{"formula": "monoclinic LaNb₇O₁₂", "sg": "P2₁/c", "case": "O-site N (NO), Wyckoff position 2c at (0, 0, 0.5), growth conditions giving the defect its lowest formation energy", "xc": "r²SCAN with HSE06 band edges", "remark": "further charges may be stable", "formation energy at the VBM for charge state -1 [eV]": 1.39}